Formula & Symmetry & Method & Result \\
\hline
Co1 F4 Sn1 & C2/c, #15 & r2SCAN+U & cell volume V (Z = 4) 322.6 Å³ \\
Mn13Co2 & C2/m & MEAM (force field) & volume of the conventional unit cell 365.7 Å³; number of formula units Z 2 \\
TiTaNiGe5 & P4/mmm & DFT-r2SCAN & unit-cell volume 124.4 Å³; number of formula units Z 1; volume per atom 15.55 Å³ \\
Ag1 Pd2 Sr2 & C2/c, #15 & PET-OMAD-S (machine-learned potential) & cell volume V 470.1 Å³; number of formula units Z 4 \\
Ba2 Cu1 Si3 & Fmmm, #69 & DFT-r2SCAN & unit-cell volume (Z = 8) 1212 Å³ \\
Ge1 Nb1 Si1 Ti1 & Cmm2, #35 & PET-OMAD-S (machine-learned potential) & unit cell volume (8 atoms) 124.2 Å³; volume per atom 15.53 Å³ \\
Pt1 Y1 Zn2 & Cmcm, #63 & DFT-r2SCAN & volume of the conventional unit cell (Z = 4) 293.4 Å³ \\
Cs2 F1 I3 V1 & Immm, #71 & PET-OMat-S (machine-learned potential) & cell volume (Z = 2) 541.7 Å³ \\
Ge2 Hf3 N8 Si1 & Pm, #6 & PET-OMat-S (machine-learned potential) & unit cell volume 201.0 Å³; number of formula units Z 1 \\
Y23AgAl8O48 & P1 & DFT-r2SCAN & unit cell volume (Z = 1) 1043 Å³ \\
cinnabar-type cadmium(II) telluride & - & Stillinger-Weber (force field) & volume of the unit cell 195.0 Å³; number of atoms in the cell 6; volume per atom 32.50 Å³ \\
As1 Cs1 Te2 & R3m, #160 & PET-MAD-S 1.6+D3(BJ) (machine-learned potential) & unit cell volume (hexagonal axes, Z = 3) 418.9 Å³ \\
Cd3PAs & Cmme & DFT-r2SCAN & cell volume (20 atoms) 497.6 Å³ \\
As1 P2 Sc4 Te1 & Cmmm, #65 & DFT-HSE06 & unit-cell volume (Z = 2) 329.9 Å³; volume per atom 20.62 Å³ \\
MoCrB4 & R3m & DFT-r2SCAN & cell volume V (hexagonal axes) 151.9 Å³; number of formula units Z 3 \\
barium metaantimonate & P-31m, #162 & DFT-PBEsol & volume of the unit cell (9 atoms) 142.9 Å³; volume per atom 15.87 Å³ \\
Nb14 Pd1 Ta1 & Cmmm, #65 & DFT-r2SCAN & unit cell volume 568.3 Å³; number of atoms in the cell 32 \\
potassium bismuth disulfide & P4/mmm, #123 & DFT-PBE & volume of the unit cell 106.9 Å³; number of atoms in the cell 4 \\
Mn1 Ni4 O5 & R-3m, #166 & r2SCAN+U & unit cell volume (hexagonal axes) 284.1 Å³; number of formula units Z 3 \\
silver orthovanadate & C2/c, #15 & r2SCAN+U & unit cell volume 462.7 Å³; number of atoms in the cell 32 \\
Gd2Au2GaP & P-6m2 & DFT-r2SCAN & volume of the conventional unit cell 127.5 Å³; number of formula units Z 1 \\
In5Al2P4As3 & R3m & PET-OMat-S (machine-learned potential) & unit-cell volume (hexagonal axes) 1093 Å³; number of formula units Z 3; volume per atom 26.02 Å³ \\
As1 Cu1 In2 S2 & I-4m2, #119 & N12 & volume of the unit cell (Z = 2) 277.5 Å³ \\
Cs1 P1 Pb1 S4 & Pnma, #62 & DFT-r2SCAN & volume of the conventional unit cell (28 atoms) 809.5 Å³ \\